* CsC2N3 in Pbcm: DFT (r2SCAN) total magnetic moment per atom 0.00 Bohr magnetons per atom
* Ga2Zn2Ce in I4/mmm: DFT (r2SCAN) total magnetic moment per atom 0.00 Bohr magnetons per atom